DFT results

crystal & symmetry & method & result \\
\hline
NiSi & Pmmn & PBE & cell volume 46.81 Å³; number of atoms in the cell 4 \\
Sn$_3$TaS$_4$Se$_4$ & P3m1 & r2SCAN+D3(BJ) & cell volume 278.6 Å³; number of formula units Z 1 \\